First-principles data

With WC, we obtain for Rh2Ni3 (Immm) a net magnetic moment of 2.86 μB/formula unit.

Calculations on beta-brass (ZnCu) (Pm-3m, #221) with r2SCAN yield a net magnetic moment of 0.00 μB/formula unit.

With r2SCAN+rVV10, we obtain for hexagonal Bi2CrY6 (P-62m, #189) a net magnetic moment of 0.77 μB/formula unit.

With r2SCAN+rVV10, we obtain for monoclinic C12H14Cl4CuF2N2 (P21/c, #14) a net magnetic moment of 1.00 μB/formula unit.

With r2SCAN, we obtain for monoclinic RuScCaSrO6 (P21, #4) a net magnetic moment of 0.00 μB/formula unit.

With HSE06, we obtain for GdAg2In (Pm-3m) (remark: another spin order may be lower) a net magnetic moment of 7.67 μB/formula unit.

With r2SCAN-L, we obtain for tetragonal AlPu3 (P4mm, #99) a net magnetic moment of 0.00 μB/formula unit.

Calculations on monoclinic CuAs2O6 (C2/m, #12) with r2SCAN yield a net magnetic moment of 0.00 μB/formula unit.